Computed values

1. GaBAs2 (#115): r2SCAN volume of the unit cell (4 atoms) 71.88 Å³
2. W2ZnCuSr4O12 (#83): r2SCAN unit-cell volume 248.4 Å³, number of atoms in the cell 20, volume per atom 12.42 Å³
3. C5H6N2O5 (#2): HSE06+D3 cell volume (36 atoms) 329.9 Å³
4. TiB3 (#166): SevenNet-l3i5 (machine-learned potential) conventional cell volume (hexagonal axes) 203.6 Å³, number of atoms in the cell 24
5. InGaY2N4 (Pm): LDA unit cell volume 121.4 Å³, number of atoms in the cell 8
6. Y8AsP3Te3 (#166): r2SCAN+rVV10 cell volume (hexagonal axes) 1205 Å³, number of formula units Z 3
7. stishovite (SiO2) (P42/mnm): PET-MAD-S 1.6 (machine-learned potential) volume of the unit cell (6 atoms) 46.75 Å³
8. Be2UGe2 (#139): PBE cell volume V (10 atoms) 154.8 Å³, volume per atom 15.48 Å³
9. ZrAgNaCl6 (#163): r2SCAN+rVV10 unit cell volume (18 atoms) 454.1 Å³
10. Y2Se3 (#70): r2SCAN unit cell volume 2328 Å³, number of formula units Z 16, volume per atom 29.10 Å³
11. PbFe6Si (#123): r2SCAN unit-cell volume (8 atoms) 105.0 Å³, volume per atom 13.13 Å³
12. ZrSnS4 (I-4): PET-OMat-S (machine-learned potential) unit cell volume (12 atoms) 381.3 Å³, volume per atom 31.77 Å³